Within r2SCAN+rVV10, C19H17N (#4) is found to have an elastic tensor component C44 of 5.8 GPa, an elastic tensor component C55 of 7.2 GPa, an elastic tensor component C66 of 3.1 GPa, an elastic tensor component C15 of -2.6 GPa, an elastic tensor component C25 of -1.8 GPa and an elastic tensor component C35 of -3.9 GPa.